When TlSe-type In0.5Ga0.5Se (No. 140) is calculated with r²SCAN+rVV10, the mean Bader charge (In) is 0.63 e, the mean Bader charge (Ga) is 1.06 e and the mean Bader charge (Se) is -0.85 e.
When a Cu(i) center in HfO2 (No. 29) is calculated with HSE (remark: further charges may be stable), the zero phonon line (electron capture at charge +2) is 4.06 eV, the relaxation energy (electron capture at charge +2) is 1.30 eV, the emission peak if radiative (electron capture at charge +2) is 2.77 eV and the emission width at 300 K (electron capture at charge +2) is 0.75 eV.
When C10H13N5O4 (No. 4) is calculated with r²SCAN+rVV10, the energy above hull is 220 meV/atom, the cohesive energy is 4.76 eV/atom and the density is 1.63 g/cm³.
We ran r²SCAN on Ir4Ag2B3 (No. 38) and found that its interband ε2 (0.5 eV) is 31, its interband ε2 (0.75 eV) is 35, its interband ε2 (1 eV) is 28, its interband ε2 (1.25 eV) is 21, its interband ε2 (1.5 eV) is 17 and its interband ε2 (2 eV) is 14.